Within PBEsol+DMFT, HfNi2Al5 (I4/mmm) is found to have an electronic heat capacity coefficient γ of 5.808 mJ/(mol K²).